Computed values

the study of a defect (r²SCAN+rVV10, against HSE06's band edges) run on orthorhombic antiperovskite Ba3OSi, B-on-Si substitution (BSi) finished: ΔHf of the defect at EF = E_VBM + Eg/2 in its most favorable growth limit = 2.05 eV, formation energy of the defect on its preferred site (Fermi level at midgap, most favourable chemical potentials) = 2.05 eV
the study of a defect (r²SCAN+rVV10, against HSE06's band edges) run on hexagonal SZn in P6_222, interstitial H (H_i) finished: ΔHf of the defect at EF = E_VBM + Eg/2 in its most favorable growth limit = 1.60 eV, defect formation energy of interstitial hydrogen in the +1 charge state for EF at the top of the valence band = 0.20 eV